DFT results

- Rh13Ir3 (Amm2): r²SCAN average QTAIM atomic volume of Rh 13.6 Å^3, average QTAIM atomic volume of Ir 14.9 Å^3
- NiPd3Zn (C2/m): r²SCAN N(E_F) 0.53 per eV per atom